First-principles data

- monoclinic Ge47 Si1 Ti47 V1 in Pm: r2SCAN density 6.25 g/cm3, E_hull (compound itself excluded from the hull) 43 meV/atom, cohesive energy of the solid 4.91 eV per atom, DOS(E_F) 0.25 per eV per atom
- melt-quenched amorphous Si0.56La0.36Al0.08O1.41N0.25: r2SCAN+rVV10 (remark: a learned potential made the glass) density 4.29 g/cm3
- monoclinic F8 In1 Ta1 in P21/c: r2SCAN+rVV10 density 5.29 g/cm3, E_hull (compound itself excluded from the hull) 21 meV/atom, cohesive energy of the solid 5.02 eV per atom
- melt-quenched amorphous Se61Te16In13Ge10: r2SCAN+rVV10 (remark: a learned potential made the glass) density 4.924 g/cm3, modulus of elasticity 19.256 GPa, average coordination number 2.733, mean bond length 2.560 Å, formation energy -0.207 eV per atom
- melt-quenched amorphous Al2O3-doped TiO2 (4.7 mol% Al2O3): r2SCAN+rVV10 (remark: a learned potential made the glass) density 3.93 g/cm3
- amorphous Ga57Sn43 oxide: r2SCAN+rVV10 (remark: a learned potential made the glass) density 5.899 g/cm3, modulus of elasticity 130.150 GPa, average coordination number of the cations 5.196, mean bond length 1.982 Å, formation energy -1.879 eV per atom
- orthorhombic Hf3 N1 Sn1 in Cmcm: r2SCAN density 12.69 g/cm3, mean NN distance 2.387 Å, unit-cell edge length a 3.358 Å, b-axis lattice constant 11.77 Å, c-axis lattice parameter 8.851 Å, average bond length from Sn to its 8 closest atoms 2.943 Å
- rhombohedral Al1 Cu6 Pd12 in R-3: r2SCAN density 10.64 g/cm3, E_hull (compound itself excluded from the hull) 33 meV/atom, cohesive energy of the solid 4.20 eV per atom, DOS(E_F) 0.63 per eV per atom
- orthorhombic Cr5 V3 in Cmmm: r2SCAN density 6.68 g/cm3
- melt-quenched amorphous Ta2O5-BaO-HfO2 (27.2 mol% BaO and 12.8 mol% HfO2, balance Ta2O5): r2SCAN+rVV10 (remark: a learned potential made the glass) density 7.549 g/cm3, modulus of elasticity 80.856 GPa, average coordination number of the cations 6.208, mean bond length 2.178 Å, formation energy -3.168 eV per atom
- a-Zr52B27Ti21: r2SCAN (remark: a learned potential made the glass) density 5.801 g/cm3, average coordination number 11.547, mean bond length 2.882 Å, formation energy -0.175 eV per atom
- orthorhombic Ge1 Pa1 Sn1 in Cmcm: r2SCAN density 9.82 g/cm3, E_hull (compound itself excluded from the hull) 18 meV/atom, cohesive energy of the solid 4.89 eV per atom, DOS(E_F) 0.71 per eV per atom
- GaSbO4 in P2/c: r2SCAN density 6.673 g/cm3, mean NN distance 1.959 Å, unit-cell edge length a 4.550 Å, b-axis lattice constant 5.558 Å, c-axis lattice parameter 5.029 Å, conventional-cell β 90.69 degrees; vs lab value: GaSbO4 (tetragonal, P42/mnm): density 6.57 g/cm³ (powder, from lattice parameters, X-ray density)
- Mo3S3Br in R-3: r2SCAN density 5.53 g/cm3
- amorphous Co79Zr13Si8: r2SCAN (remark: a learned potential made the glass) density 8.145 g/cm3, average coordination number 12.41, mean bond length 2.600 Å, formation energy -0.077 eV per atom
- orthorhombic B2 Pt1 in Pmmn: r2SCAN (remark: doubtful) density 12.02 g/cm3
- monoclinic Al1 N3 O1 Si2 in P21/m: r2SCAN density 3.11 g/cm3, E_hull (compound itself excluded from the hull) 66 meV/atom, cohesive energy of the solid 6.04 eV per atom; vs lab value: Al1 N3 O1 Si2 (β, P63/m): density 3.123 g/cm³ (calculated from lattice parameters)
- CaLa2Si2S2 in R-3m: r2SCAN density 4.45 g/cm3, E_hull (compound itself excluded from the hull) -8 meV/atom, cohesive energy of the solid 5.32 eV per atom, DOS(E_F) 0.25 per eV per atom
- Hf34.8La2.6O40.7N21.9 glass: r2SCAN+rVV10 (remark: a learned potential made the glass) density 9.66 g/cm3
- tetragonal Ag2 Ge1 Hg1 Se4 in I-42m: r2SCAN+rVV10 density 6.40 g/cm3
- tetragonal ordered Mg0.8Hg0.2 in I4/m: r2SCAN density 4.63 g/cm3, cohesive energy of the solid 1.55 eV per atom, DOS(E_F) 0.35 per eV per atom
- rhombohedral ordered HgS0.8Te0.2 in R3m: r2SCAN density 7.518 g/cm3, mean NN distance 2.589 Å, unit-cell edge length a 4.278 Å, c-axis lattice parameter 52.64 Å, avg. NN distance at the Hg site (4 neighbors) 2.628 Å
- monoclinic Ba2 In2 N4 Sn1 in P21/m: r2SCAN density 5.70 g/cm3, E_hull (compound itself excluded from the hull) 74 meV/atom, cohesive energy of the solid 3.90 eV per atom, DOS(E_F) 0.27 per eV per atom
- tetragonal ordered AlP0.5As0.5 in I-42d: r2SCAN density 3.068 g/cm3, mean NN distance 2.395 Å, unit-cell edge length a 5.574 Å, c-axis lattice parameter 11.14 Å, avg. NN distance at the Al site (4 neighbors) 2.413 Å